Calculations on tetragonal Ag₂InSc₃ (P4/mmm) with HISS yield a volume of the unit cell of 125.8 Å³ and a number of atoms in the cell of 6.
With DFT (r2SCAN), we obtain for tetragonal AuScY (I4mm) a unit cell volume (Z = 2) of 145.6 Å³ and a volume per atom of 24.27 Å³.
With DFT (LDA), we obtain for monoclinic CrO₅Pb₂ (C2/m) a conventional cell volume of 485.6 Å³ and a number of formula units Z of 4.
With DFT (r2SCAN), we obtain for TiMoSi2C4 (P3m1) a unit-cell volume of 93.51 Å³ and a number of atoms in the cell of 8.